{"compound": "Ti4C3O", "space_group": "Cmmm", "system": "neutral O-site vacancy, O-rich regime", "method": "r²SCAN", "formation energy of the unrelaxed defect [eV]": 5.32, "change in total magnetization [μ_B]": 0.0}
{"compound": "GdAlO3", "space_group": "R-3c", "system": "at 300 K", "method": "r²SCAN", "frequency ω at which the normalized cumulative κL of 100 nm grains reaches 50% [1/cm]": 240, "frequency ω at which the normalized cumulative κL of 100 nm grains reaches 90% [1/cm]": 526}
{"compound": "KCr5S8", "space_group": "C2/m", "method": "r²SCAN", "electron DOS effective mass [m₀]": 3.7, "NC (300 K) [cm⁻³]": 1.8e+20, "energy offset of the next same-spin conduction band [eV]": 0.05, "effective mass of holes [m₀]": 1.6, "DOS effective mass m*_DOS (holes) [m₀]": 2.4, "effective valence band density of states (300 K) [cm⁻³]": 9.3e+19}
{"compound": "Ta2VRu", "space_group": "P4/mmm", "method": "r²SCAN", "bare intraband plasma frequency ħω_p [eV]": 5.15, "minimum Drude plasma frequency over polarization directions [eV]": 4.35, "lowest plasmon energy [eV]": 16.08, "solar-weighted absorptance of an optically thick sample [%]": 39, "luminous transmittance of a 10 nm thick film [%]": 21, "energy width ΔE of the hyperbolic window [eV]": 0.00}
{"compound": "Ge3N4", "space_group": "P31c", "system": "(10-10) facet, 2 Ge termination above N, from the bulk band edges", "method": "HSE", "CBM depth below vacuum [eV]": 3.34}
{"compound": "HfZrO4", "space_group": "Pc", "system": "W-vacancy pair (W(Hf)–V(Hf)), ordered arrangement of the alloy atoms", "method": "HSE", "remark": "W_Hf–v_Hf(-5) may not be converged; some electrons of W_Hf–v_Hf(-7) may be the host's own; W_Hf–v_Hf(-7) may not be converged; W_Hf–v_Hf can rearrange into a lower defect; a level of W_Hf–v_Hf may be missing", "ε(5−/7−) − Ev [eV]": 5.37, "Ec − ε(5−/7−) [eV]": 0.21}
{"compound": "HgCoNpO6", "space_group": "P-31c", "method": "r2SCAN+U", "me* in the ab plane [m₀]": 16, "electron effective mass along [001] [m₀]": 50}
{"compound": "Y2NiPd3Ge4", "space_group": "P-4m2", "method": "r²SCAN", "per-atom electron population of the occupied Ge(4s) states": 1.4, "EF-referenced center of mass of the occupied Ge 4s partial DOS [eV]": -9.09, "per-atom electron population of the occupied Ge(4p) states": 2.9, "EF-referenced center of mass of the occupied Ge 4p partial DOS [eV]": -3.51}
{"compound": "FePt3", "space_group": "P4/mmm", "system": "Nb substituting for Fe, 1 in 8", "method": "MACE-MPA-0 (machine-learned potential)", "substitution energy [eV]": -1.95}
{"compound": "PtAu2Zn6", "space_group": "Fmmm", "method": "r²SCAN", "bare intraband plasma frequency ħω_p [eV]": 7.12, "minimum Drude plasma frequency over polarization directions [eV]": 6.13, "lowest plasmon energy [eV]": 11.71, "plasmonic figure of merit −ε′/ε″ at 633 nm": 1.0, "solar-weighted absorptance of an optically thick sample [%]": 26, "luminous transmittance of a 10 nm thick film [%]": 31}
{"compound": "Ag6ZnIn", "space_group": "P4/mmm", "method": "r²SCAN", "Bader volume averaged over Ag sites [Å³]": 17.9, "Bader volume averaged over Zn sites [Å³]": 14.2, "Bader volume averaged over In sites [Å³]": 18.0}
{"compound": "Sc4MgIn3", "space_group": "Pmma", "method": "r²SCAN", "total magnetic moment per atom [μ_B/atom]": 0.00}
{"compound": "GaRuNbO6", "space_group": "P-1", "method": "r²SCAN", "maximum local magnetic moment [μ_B]": 1.00, "magnetic polarization J [T]": 0.01, "abs((N_↑ − N_↓)/(N_↑ + N_↓)) at EF [%]": 41}
{"compound": "zircon-type HfSiO4(100)/tetragonal AgInS2(101) junction", "method": "r2SCAN+rVV10 with HSE06 band edges", "valence band step from AgInS2 to HfSiO4 [eV]": -3.20, "conduction band step from AgInS2 to HfSiO4 [eV]": 2.63}
{"compound": "BaGa3SbO5", "space_group": "P-1", "method": "r²SCAN", "D_calc [g/cm³]": 5.23, "energy above the convex hull of competing phases [meV/atom]": 68, "cohesive energy [eV atom⁻¹]": 4.75}
{"compound": "half-Heusler HfCoSb", "space_group": "F-43m", "method": "PBE+D3", "isotropic shear modulus [GPa]": 89.5, "isotropic modulus of elasticity E [GPa]": 225, "polycrystalline Poisson's ratio ν": 0.254, "elastic modulus C11 [GPa]": 296, "elastic modulus C12 [GPa]": 80.7, "elastic modulus C13 [GPa]": 80.7, "observed": "Young's modulus 192 GPa (half-Heusler, polycrystal, PEM)"}
{"compound": "LiBC4O8", "space_group": "Pnma", "method": "r²SCAN", "ΔE_hull [meV/atom]": 115, "cohesive energy [eV atom⁻¹]": 5.86, "D_calc [g/cm³]": 2.03}
{"compound": "ErPdP", "space_group": "Pnma", "system": "n-type carriers", "method": "r2SCAN + spin-orbit coupling", "remark": "The undoped crystal's own electrons and holes change the coefficient by 10 μV/K or more up to 10²⁰ per cm³ at 300 K, up to 10²⁰ at 600 K and up to 10²⁰ at 900 K, and the second set's often at heavier doping and lower temperature too. Those values hang on the overlap, and on giving electrons and holes the same relaxation time. r2SCAN can close a real gap. In the DFT code and without spin-orbit coupling, HSE06 gives these bands no gap", "largest ratio of power factor to scattering time at 300 K [×10¹⁰ W/(m K² s)]": 17, "largest ratio of power factor to scattering time at 600 K [×10¹⁰ W/(m K² s)]": 39, "largest ratio of power factor to scattering time at 900 K [×10¹⁰ W/(m K² s)]": 57}
{"compound": "CsSrIrH6", "space_group": "P312", "method": "r2SCAN shifted to the HSE06 gap + spin-orbit coupling", "long-wavelength refractive index": 1.78, "clamped-ion dielectric permittivity ε(∞)": 3.16, "refractive index at 589 nm": 1.82, "optical anisotropy Δn in the long-wavelength limit": 0.021, "589 nm birefringence": 0.019, "Abbe number": 24}
{"compound": "RbScS2", "space_group": "P63/mmc", "method": "TM", "computed Eg (direct) [eV]": 2.651}
{"compound": "Fe4Pt5", "space_group": "I4/mmm", "method": "r2SCAN, from the optical spectrum", "Drude plasma energy ħω_p [eV]": 5.33}
{"compound": "SrMg3(P2O7)2", "space_group": "P21/c", "method": "HSE", "computed bandgap energy [eV]": 7.31}
{"compound": "InGa7As8", "space_group": "F-43m", "system": "Mg incorporated on the In sublattice, at the chemical potential limit most favorable to the defect", "method": "r2SCAN with HSE06 band edges", "defect formation energy at the valence band maximum (q = 0) [eV]": 0.87, "defect formation energy at the valence band maximum (q = -1) [eV]": 0.90}
{"compound": "Na2PdH4", "space_group": "I4/mmm", "system": "holes", "method": "r2SCAN + spin-orbit coupling", "S (300 K, doping 1e+18 cm⁻³) [uV/K]": 671, "S (300 K, doping 1e+19 cm⁻³) [uV/K]": 473, "S (300 K, doping 1e+20 cm⁻³) [uV/K]": 277, "S (300 K, doping 1e+21 cm⁻³) [uV/K]": 102}